{"formula": "NaGeH3 (germylsodium)", "sg": "#11", "xc": "r²SCAN", "static k value": 8.8}
{"formula": "chalcopyrite MgSnAs2", "sg": "I-42d", "xc": "HSEsol", "static k value": 11.5}
{"formula": "LaIrO3", "sg": "Pnma", "xc": "r²SCAN", "static k value": 20.0}
{"formula": "double perovskite Sr2MnMoO6", "sg": "#14", "xc": "r²SCAN+U and HSE06", "static k value": 34.0}
{"formula": "half-Heusler HfCoBi", "xc": "r²SCAN", "static k value": 26.6}
{"formula": "LaCoF5", "sg": "C2/c", "xc": "r²SCAN+U and HSE06", "static k value": 7.6}
{"formula": "PdTeI2", "sg": "#2", "xc": "r²SCAN and r²SCAN+rVV10", "static k value": 37.7}
{"formula": "In2Ga2AlAs3P2", "sg": "Cm", "xc": "r²SCAN", "remark": "doubtful", "static k value": 12.7}
{"formula": "Sr6YSc(BO3)6", "sg": "#148", "xc": "r²SCAN", "static k value": 11.1}
{"formula": "NiTa2O6 (nickel tantalate)", "sg": "#150", "xc": "r²SCAN+U and HSE06", "static k value": 34.7, "experiment": "NiTa2O6 (P42/mnm): static permittivity 25 (ceramic, microwave frequency)"}
{"formula": "MgHfSiO5", "sg": "#9", "case": "external pressure of 8 GPa", "xc": "r²SCAN", "static k value": 10.0}
{"formula": "GaGeO3", "sg": "#162", "case": "under uniaxial strain of -1.2% in the [11-20] direction", "xc": "PBEsol", "static k value": 10.0}
{"formula": "BaFBr", "sg": "#129", "case": "fixed BaFCl cell", "xc": "PBEsol", "static k value": 7.7}
{"formula": "SrCa2As2", "sg": "#164", "case": "under biaxial strain of +2.4% in the (0001) plane", "xc": "r²SCAN+D3(BJ)-ATM", "static k value": 13.5}
{"formula": "Zn2WO4", "sg": "C2/c", "xc": "r²SCAN+U", "static k value": 19.6}
{"formula": "KInCl3", "sg": "R3", "case": "+0.5% biaxial strain in the (0001) plane", "xc": "PBEsol", "static k value": 10.1}
{"formula": "Rb2AgBr3", "sg": "Pnma", "xc": "r²SCAN and r²SCAN+rVV10", "static k value": 5.4}
{"formula": "Gd2Si2O7 (gadolinium pyrosilicate)", "sg": "#12", "xc": "r²SCAN, with HSE06's ε∞", "static k value": 9.1}
{"formula": "K2TlAsCl6", "sg": "R3", "xc": "r²SCAN+D4", "static k value": 29.4}
{"formula": "BaZnO2 (barium zincate)", "sg": "#63", "case": "under biaxial strain of +1% in the (010) plane", "xc": "r²SCAN", "static k value": 17.9}
{"formula": "Mg2Ge2As3P", "sg": "#5", "xc": "r²SCAN", "static k value": 11.7}
{"formula": "CaAgScSe3", "sg": "#11", "xc": "r²SCAN", "static k value": 19.8}
{"formula": "BaGa2SiS6", "sg": "P1", "xc": "r²SCAN", "static k value": 12.2}
{"formula": "ZnBeO2", "sg": "#33", "xc": "HSEsol", "static k value": 8.0}